Task: estimate the DFT-LDA result for Ag2ZnBr2I2 (P1).
Answer: conventional cell volume (Z = 1) 204.7 Å³

Q: What does r²SCAN give for TiZr3SiGe (P-6m2)?
A: The unit cell volume (6 atoms) is 109.4 Å³.

Q: What does r²SCAN give for BaScO3 (Pm-3m)?
A: The unit cell volume is 72.90 Å³, the number of formula units Z is 1 and the volume per atom is 14.58 Å³.

Q: What does GGA-PBE give for TaWMo2P4 (Pmm2)?
A: The cell volume is 238.5 Å³, the number of atoms in the cell is 16 and the volume per atom is 14.91 Å³.

Task: estimate the r²SCAN result for Au2HPS4 (P1).
Answer: unit cell volume (8 atoms) 192.3 Å³

Q: What does r²SCAN give for Mo2RhCo (I4/mmm)?
A: The conventional cell volume is 109.0 Å³ and the number of formula units Z is 2.

Q: What does r²SCAN+U+rVV10 give for LiMnCl3 (C2/m)?
A: The volume of the unit cell (Z = 4) is 411.6 Å³.

Task: estimate the PET-OMat-S (machine-learned potential) result for Re3Ir (I4/mmm).
Answer: unit cell volume (Z = 2) 119.0 Å³ and volume per atom 14.87 Å³